DFT results

formula	symmetry	system	method	remark	result
InZnAgMn	#99	-0.75% uniaxial deformation along [110]	HSE	doubtful: it relaxed to a cell whose proportions differ from the given one's by over 8%	lowest Γ-point phonon frequency excluding acoustic modes (imaginary reported as negative) 68.24 cm-1
P4132 Nb3Al2C(110) on F-43m InP(110)	-	-	r2SCAN+rVV10 with HSE06 band edges	this method failed a lab check: a barrier's change between two metals on one substrate	φ<sub>Bn</sub> 0.45 eV; φ<sub>Bp</sub> 0.93 eV
Pd<sub>3</sub>Yb<sub>2</sub>Ge<sub>5</sub>	#72	-	r²SCAN	-	bulk elastic modulus 103 GPa
Cu<sub>2</sub>ZnSiS<sub>4</sub> (110) contacted by Hf<sub>2</sub>S (0001)	-	-	r2SCAN+rVV10 with HSE06 band edges	this method failed a lab check: a barrier's change between two metals on one substrate	φ<sub>Bn</sub> 1.71 eV; φ<sub>Bp</sub> 0.99 eV
Ga3Al7	C2/m	-	r²SCAN	-	unscreened Drude plasma frequency ħω_p 11.44 eV; lowest principal unscreened plasma frequency 11.21 eV; energy of the lowest plasmon mode 15.11 eV; plasmonic quality factor −ε<sub>1</sub>/ε<sub>2</sub> at 633 nm 2.2; solar absorptance of an opaque sample 8 %; visible light transmittance of a 10 nm film 7 %
IrLa<sub>6</sub>S<sub>5</sub>	#12	-	r2SCAN+rVV10	-	bulk elastic modulus 80 GPa
CrB (010)/BiS<sub>2</sub> (10-1) stack	-	-	r2SCAN+rVV10	this method failed a lab check: work of separation	work of interfacial separation 2.98 J/m2
CuMgTiP<sub>3</sub>O<sub>12</sub>	#161	-	r²SCAN	-	bulk elastic modulus 137 GPa
RbCaHgBr5	C2/c	-	r2SCAN+rVV10	-	d<sub>NN</sub>(Hg–Br) 2.62 Å; d<sub>NN</sub>(Ca–Br) 2.78 Å; d<sub>NN</sub>(Rb–Br) 3.37 Å
InBPAs	#160	-	RPA@r2SCAN	-	enthalpy of formation -0.01 eV atom⁻¹
HfSi2O6	C2/c	-	r²SCAN	-	energy released upon reaction with solid Ni 0.00 eV per Ni atom; first-stage gravimetric Ni uptake capacity 0.0 %
Al3O3N	R-3m	N vacancy	DD-RSH-CAM	further charges may be stable	ε(2+/3+) − E<sub>v</sub> 2.12 eV; E<sub>c</sub> − ε(2+/3+) 5.19 eV; ε(+/2+) − E<sub>v</sub> 2.60 eV; E<sub>c</sub> − ε(+/2+) 4.72 eV; ε(0/+) − E<sub>v</sub> 6.12 eV; E<sub>c</sub> − ε(0/+) 1.19 eV
KCa<sub>4</sub>B<sub>3</sub>O<sub>9</sub>	#40	interstitial O, at the chemical potential limit most favorable to the defect	r2SCAN with HSE06 band edges	further charges may be stable	defect formation energy at mid-gap 0.67 eV
ScNiZn4	P-6m2	-	MACE-MPA-0 (machine-learned potential)	-	lowest Γ-point phonon frequency excluding acoustic modes (imaginary reported as negative) 33.45 cm-1
P21/c LaTaO4(001) on Pnma YScO3(100), fit 3	-	-	r2SCAN+rVV10	-	work of interfacial separation 1.64 J/m2; shortest interatomic distance across the interface 1.98 Å; dipole potential step across the interface 0.414 eV
Zn<sub>13</sub>Fe<sub>3</sub>	#38	-	r²SCAN	-	electronic density of states at the Fermi level N(E<sub>F</sub>) 0.36 per eV per atom